Simulation summary

Calculations on SrErIr4 [F-43m] with GGA-PBEsol (remark: doubtful) yield a mean density of states in a window of roughly ±0.2 eV centred on E_F of 1.839 states/eV per atom and a spin polarization near E_F of -53.51 %.
Calculations on C22H26N4O4 [P-1] with r2SCAN+rVV10 shifted to the HSE06 gap yield a direct absorption edge (α = 1 μm⁻¹) of 5.31 eV, a calculated absorption onset energy minus bandgap of 0.09 eV, a direct absorption edge (α = 10 μm⁻¹) of 5.57 eV, a direct absorption coefficient at 589 nm of 0.00 per μm and an ideal solar cell efficiency η (thickness L = 0.5 μm, direct absorption) of 0.0 %.
With r2SCAN with spin–orbit coupling, we obtain for holes in SbSeS5 [P1] a peak relaxation-time-normalized power factor at 300 K of 9.7 ×10¹⁰ W/(m K² s), a peak relaxation-time-normalized power factor at 600 K of 11 ×10¹⁰ W/(m K² s) and a peak relaxation-time-normalized power factor at 900 K of 11 ×10¹⁰ W/(m K² s).
With r2SCAN+U, we obtain for BaMo2F8 [Immm] a B/G of 2.37, a speed of sound (longitudinal) of 4.31 km s⁻¹, a transverse sound velocity of 2.24 km s⁻¹, a mean acoustic wave velocity of 2.51 km s⁻¹, a Debye temperature (Θ_D) of 305 K and a minimum phonon thermal conductivity of 0.82 W/mK.